* AlO (Imm2): PET-OMAD-S+D3(BJ) (machine-learned potential) volume of the conventional unit cell (8 atoms) 115.5 Å³
* CsAgO (I4/mmm): PET-MAD-S 1.6 (machine-learned potential) unit cell volume (Z = 8) 651.2 Å³
* Na24BeTe7F12 (Amm2): r²SCAN volume of the conventional unit cell 1648 Å³, number of formula units Z 2
* MoIrCo (P21/m): r2SCAN+rVV10 unit-cell volume (6 atoms) 78.83 Å³
* LaEuSi4 (I-4m2): r²SCAN unit cell volume 256.9 Å³, number of formula units Z 2, volume per atom 21.41 Å³
* alpha-titanium aluminum carbide 312: GGA-PBEsol volume of the conventional unit cell (12 atoms) 149.2 Å³, volume per atom 12.43 Å³
* C5H4O4 (Cmcm): r2SCAN+rVV10 volume of the conventional unit cell 509.1 Å³, number of formula units Z 4
* RbNaPtC2 (P3m1): r2SCANh cell volume V (5 atoms) 115.7 Å³, volume per atom 23.14 Å³
* cubic calcium metasilicate perovskite: MACE-MPA-0 (machine-learned potential) unit cell volume (5 atoms) 46.75 Å³
* Eu2Co3Ga10 (P4/mbm): PBE+U conventional cell volume 512.7 Å³, number of formula units Z 2
* SnGeSb4Se8 (P2/m): PET-OMat-S (machine-learned potential) unit cell volume 363.3 Å³, number of formula units Z 1
* K2S (Fm-3m): r²SCAN unit cell volume 405.4 Å³, number of atoms in the cell 12, volume per atom 33.78 Å³
* Mg2SeS (P-6m2): r2SCAN+rVV10 conventional cell volume (12 atoms) 227.3 Å³
* Li6Tl2TiO6 (R-3): GGA-PBEsol unit cell volume (hexagonal axes) 553.0 Å³, number of atoms in the cell 45
* NaLiCdTe2 (Cmc21): r2SCAN+rVV10 unit cell volume 549.6 Å³, number of formula units Z 4, volume per atom 27.48 Å³
* CaSc2O4 (P21/m): rigid-ion Morse (force field) unit-cell volume 183.5 Å³, number of formula units Z 2, volume per atom 13.11 Å³
* VMo3Cu4Al4 (I4mm): HSE unit cell volume (Z = 2) 335.3 Å³
* CaAu4In2Sn (R-3m): HSE volume of the unit cell (hexagonal axes) 519.1 Å³, number of atoms in the cell 24, volume per atom 21.63 Å³
* wurtzite InSb (P63mc): GGA-PBEsol conventional cell volume (Z = 2) 138.7 Å³
* Sb2AlAs3 (P3m1): LDA unit cell volume (6 atoms) 167.9 Å³, volume per atom 27.98 Å³
* LiPaSb2S6 (R3): r2SCAN+rVV10 unit cell volume (hexagonal axes, Z = 3) 756.0 Å³
* In2Ga3P2As3 (Imm2): r²SCAN volume of the unit cell 477.7 Å³, number of atoms in the cell 20
* B2NP (Pmn21): GGA-PBEsol unit cell volume (8 atoms) 68.38 Å³
* CaBi2SnO6 (R-3): MACE-MPA-0+D3(BJ) (machine-learned potential) unit cell volume (hexagonal axes, 30 atoms) 453.9 Å³, volume per atom 15.13 Å³